Computed values

Formula; Space group; Theory; Result
HfTi₃S₈; Cm; PBEsol; "volume of the conventional unit cell 483.7 Å³; number of formula units Z 2"
DyAsO₄; I4₁/amd; MACE-MPA-0 (machine-learned potential); volume of the conventional unit cell (24 atoms) 327.3 Å³
WC-type NbN; P-6m2; LDA; "volume of the conventional unit cell 21.38 Å³; number of formula units Z 1"
InAlPSb; P4̄m2; PBEsol; "volume of the conventional unit cell (8 atoms) 216.1 Å³; volume per atom 27.01 Å³"
AuAgIn₄; P4/mmm; SevenNet-l3i5 (machine-learned potential); "volume of the conventional unit cell 151.6 Å³; number of formula units Z 1; volume per atom 25.26 Å³"
ordered LiMg₀.₅Zn₀.₅; Fm3̄m; PBEsol; volume of the conventional unit cell (16 atoms) 261.8 Å³
Sr2ZrO4; P42/ncm; r2SCAN; volume of the conventional unit cell (Z = 4) 432.3 Å³
Cs₂AgGeBr₄Cl₂; P4/mmm; r2SCAN+rVV10; "volume of the conventional unit cell (Z = 2) 601.0 Å³; volume per atom 30.05 Å³"
LiSbSe₂; Cm; LDA; "volume of the conventional unit cell 178.3 Å³; number of atoms in the cell 8"
ordered Hf₀.₂Ti₀.₈N; I4/mmm; r2SCAN; volume of the conventional unit cell (20 atoms) 199.9 Å³
VCoRu₃Al₃; R3̄m; r2SCAN; "volume of the conventional unit cell (hexagonal axes) 307.9 Å³; number of formula units Z 3"
BaTe₃; Cmcm; LDA; volume of the conventional unit cell (16 atoms) 587.0 Å³
NaScPb2O6; R3; PBEsol; volume of the conventional unit cell (hexagonal axes, Z = 3) 399.2 Å³
In₂BiSb; Cmmm; r2SCAN+rVV10; volume of the conventional unit cell (Z = 4) 612.5 Å³
Ta₂Mn; I4/mcm; HSE06; "volume of the conventional unit cell 202.0 Å³; number of atoms in the cell 12; volume per atom 16.83 Å³"
Mg₂Si₂As₃P; C2; HSE06; volume of the conventional unit cell (16 atoms) 363.5 Å³